Simulation summary

At the DFT-r2SCAN level, the (132) surface of Ir2ZrSi in Cmcm shows a γ_surf of 2.22 J/m2.